First-principles data

Ca3Ga2P4 (No. 15), Ga vacancy (VGa) by r2SCAN with HSE06 band edges (remark: further charges may be stable) -> (+1/-1) CTL above the VBM 0.37 eV, (+1/-1) CTL below the CBM 1.32 eV, (-1/-3) CTL above the VBM 0.71 eV, (-1/-3) CTL below the CBM 0.98 eV
yttrium sulfide (Y2S3) (No. 62), interstitial Y (Y_i) by r2SCAN with HSE06 band edges (remark: further charges may be stable) -> (+3/+2) CTL above the VBM 1.25 eV, (+3/+2) CTL below the CBM 0.20 eV, (+2/+1) CTL above the VBM 1.37 eV, (+2/+1) CTL below the CBM 0.09 eV, (+1/0) CTL above the VBM 1.43 eV, (+1/0) CTL below the CBM 0.02 eV